Sn3PbTeSe3 [Amm2] by PET-MAD-S 1.6 (machine-learned potential) -> E_form -0.4 eV/atom
NiYB4 [I4/mmm] by r2SCAN -> elastic constant C11 402 GPa, elastic constant C12 110 GPa, elastic constant C13 61.5 GPa, elastic constant C33 497 GPa, elastic constant C44 125 GPa, elastic constant C66 145 GPa
WBa2S5 [C2/m] by r2SCAN -> cell volume per atom 28 Å³/atom
CdAl4As4Se [R3m], Li on Cd's site, in the growth that favours it most by r²SCAN with HSE06 band edges (remark: further charges may be stable) -> energy of formation for net charge 0 with the electron chemical potential at the VBM 0.94 eV, energy of formation for net charge -1 with the electron chemical potential at the VBM 1.32 eV